1. ZrCo₇ [Fm-3m], on the lattice of ZrIr7: PBEsol+DMFT electronic heat capacity coefficient γ 335.28 mJ/(mol K²)
2. Cs2Na(CO3)2 [R-3m]: r2SCAN energy above hull 30 meV/atom, cohesive energy 4.87 eV/atom, states at Fermi level 0.74 per eV per atom, unenhanced Sommerfeld coefficient 19.1 mJ/(mol K²), density 3.76 g/cm³
3. Fe2Si [P-3m1]: r2SCAN isochoric heat capacity (50 K) 4.2 J/(mol K), isochoric heat capacity (100 K) 24.9 J/(mol K), isochoric heat capacity (200 K) 53.7 J/(mol K), isochoric heat capacity (298 K) 63.9 J/(mol K), isochoric heat capacity (600 K) 72.0 J/(mol K), isochoric heat capacity (1000 K) 73.8 J/(mol K)
4. Au7Ga [Fm-3m]: r2SCAN energy above hull 40 meV/atom, cohesive energy 3.37 eV/atom, states at Fermi level 0.31 per eV per atom, unenhanced Sommerfeld coefficient 5.92 mJ/(mol K²), density 17.32 g/cm³, formation energy with spin-orbit coupling -0.017 eV/atom
5. Hf₆MnIn₂ [P-62m]: r2SCAN energy above hull 26 meV/atom, cohesive energy 5.30 eV/atom, states at Fermi level 0.62 per eV per atom, unenhanced Sommerfeld coefficient 13.23 mJ/(mol K²), density 11.83 g/cm³, formation energy with spin-orbit coupling -0.170 eV/atom
6. VMoB₃ [Cmcm]: r2SCAN energy above hull 94 meV/atom, cohesive energy 6.36 eV/atom, states at Fermi level 0.34 per eV per atom, unenhanced Sommerfeld coefficient 4.00 mJ/(mol K²), density 6.77 g/cm³
7. rutile tin dioxide (SnO2) [P4₂/mnm]: r2SCAN entropy at 298.15 K 52.71 J/(mol K); vs lab value: standard entropy = 49 J/(mol K) (tetragonal, 298.15 K)
8. Sc₂GaC [C2/c]: r2SCAN energy above hull 70 meV/atom, cohesive energy 5.25 eV/atom, states at Fermi level 0.51 per eV per atom, unenhanced Sommerfeld coefficient 4.76 mJ/(mol K²), density 4.13 g/cm³